DFT results

compound, symmetry, system, functional, remark, surface energy per unit area [J m⁻²]
rock salt CsF, Fm-3m, "(110) surface plane, outermost layer CsF, subsurface CsF", r2SCAN meta-GGA, -, 0.30
orthorhombic MnPd7, Cmmm, "(110) surface plane, outermost layer half a layer of Pd, subsurface Pd, Pd, Pd and Mn", r2SCAN meta-GGA, -, 1.83
monoclinic Mg2Pd2Ga, C2/c, (11-1) surface plane, r2SCAN meta-GGA, perhaps lowered by a distortion, 1.14
cubic MgPt2, Fd-3m, (311) surface plane, r2SCAN meta-GGA, -, 1.26
cubic Ca2Nb2O7, Fd-3m, (331) surface plane, r2SCAN meta-GGA, may be polar, 1.36
Mg2RhSi, P63/mmc, "(10-10) surface, 7.2 Å film", MACE-MPA-0 (machine-learned potential), -, 1.30
cubic YSc3O6, Ia-3, "(201) surface plane, outermost layer O, subsurface ScO, Sc and 4 O", r2SCAN meta-GGA, -, 1.81
orthorhombic CuPd3O4, Pmna, (121) surface plane, r2SCAN+rVV10, -, 1.38
orthorhombic KIO2F2, Pca2_1, "(100) surface plane, 12.4 Å film", DFT (PBEsol), -, 0.23
tetragonal Ba2HfNb4O9, P4/mmm, (100) surface plane, r2SCAN meta-GGA, -, 1.36
hexagonal YPt2In, P6_3/mmc, (11-20) surface plane, r2SCAN meta-GGA, -, 1.31
Ce2Br5, P21/m, "(001) surface, 13.4 Å film", PET-OMat-S (machine-learned potential), -, 0.09
cubic TaMn3Ni12, Im-3m, (211) surface plane, r2SCAN meta-GGA, -, 2.57
cubic Zr6In2C, Fm-3m, (101) surface plane, r2SCAN meta-GGA, -, 1.50
monoclinic PrSb3S6, P2_1/m, (10-2) surface plane, r2SCAN+rVV10, -, 0.31
cubic AgCo3Ru4O12, Im-3, (310) surface plane, r2SCAN meta-GGA, -, 1.60
tetragonal Li5Ag4Sb3, I-4m2, (102) surface plane, r2SCAN meta-GGA, -, 0.51
rhombohedral Y2Co3Si, R-3m, "(0001) surface plane, no spin", r2SCAN meta-GGA, -, 1.55
α-MoGe2, -, (102) surface plane, r2SCAN+rVV10, -, 1.89
cubic Sc2O3, Ia-3, "(201) surface, ending in O over Sc, ScO2, 2 O and O", r2SCAN meta-GGA, -, 2.05
orthorhombic TiTaO3N, P2_12_12_1, (211) surface plane, r2SCAN meta-GGA, -, 1.26
infinite-layer SrFeO2, -, (112) surface plane, r2SCAN meta-GGA, may be polar, 1.48
Sc5Ga3, P63/mcm, "(0001) surface, ending in half a plane of Sc over Sc3Ga3", r2SCAN meta-GGA, -, 1.29
tetragonal ZrNi4Sb2, P4_2/mnm, "(210) surface plane, no spin", DFT-LDA, -, 1.24